cubic Laves phase lanthanum dialuminide by vdW-DF-cx -> volume of the unit cell 526.8 Å³, number of atoms in the cell 24